Simulation summary

Formula & Space group & Theory & Remark & Magnetic moment per formula unit [μB] \\
\hline
Ca2NiN2 & I4/mmm & AK13 & - & 0.00 \\
Fe6Pd & Cmmm & DFT-r2SCAN & - & 17.17 \\
MnO & I-4m2 & DFT-HSE06 & - & 0.00 \\
thortveitite-type Y2Si2O7 & - & DFT-HSE06 & - & 0.00 \\
CuCo & P3m1 & DFT (LDA) & - & 1.61 \\
LiSrAs & Pnma & DFT-r2SCAN & - & 0.00 \\
BaLaIn2 & Pmmn & DFT-PBE & - & 0.00 \\
scheelite-type BaWO4 & - & HSE06+D3 & - & 0.00 \\
TaOCl2 & C2/m & DFT-r2SCAN & - & 0.00 \\
DyBiBr6 & C2 & r2SCAN+rVV10 & 4f moments left out & 0.00 \\
CdGdNiGe2 & F222 & DFT-PBEsol & another spin order may be lower & 6.96 \\
Gd10CoSnSb4 & I422 & PBE+U & another spin order may be lower & 78.64 \\
C8H20N14Ni & P-1 & r2SCAN+rVV10 & - & 2.00 \\
Eu2O2(SO4) & C2/c & rVV10 & - & 12.00 \\
MnFeCo3Ni3 & Cccm & DFT-PBEsol & another spin order may be lower & 10.94 \\
SnICl & Imma & r2SCAN+rVV10 & - & 0.00 \\
half-Heusler TiPdSn & - & DFT-r2SCAN & - & 0.00 \\
Pt6NiBi & P4/mmm & DFT-HSE06 & doubtful: the run may have ended in a false, metastable or unconverged electronic or spin state; another spin order may be lower & 2.25 \\
B2CS & I-42d & DFT-HSE06 & - & 0.00 \\
Tl3InCr2Se6 & C2/m & r2SCAN+rVV10 & - & 6.02 \\
HfAl3C3 & P63/mmc & DFT-r2SCAN & - & 0.00 \\
LuScAs2 & R-3m & DFT-r2SCAN & - & 0.00 \\
Sc27GeN24 & P3m1 & DFT-r2SCAN & the magnetic order is undecided & 1.03 \\
αII-VO(PO4) & - & r2SCAN+rVV10 & - & 0.00 \\
Mn5Ni8Sn3 & R-3m & r2SCAN+rVV10 & - & 22.81 \\
Li3CeBi2 & P-3m1 & PBEsol+SOC & other calculations of this phase find no net moment & 0.92 \\
VCuSi2 & P4/nmm & DFT-r2SCAN & - & 0.00 \\
MoMnIr6 & P-6m2 & r2SCAN+rVV10 & - & 0.00 \\
PbLa4Se3 & I4/mmm & r2SCAN+rVV10 & - & 0.00 \\
B2 CoAl & Pm-3m & PBE0 & in its own antiferromagnetic order & 0.00 \\
RhCoNi2Cu2 & Cm & DFT-HSE06 & another spin order may be lower & 4.61 \\
KAgF4 & I4/mcm & DFT-r2SCAN & - & 0.00 \\